Calculated properties

* CsAgBr2Cl [I4/mmm]: WC calculated largest E_g near the Fermi energy 2.049 eV, calculated ε(lowest unoccupied) − ε(highest occupied) 0.000 eV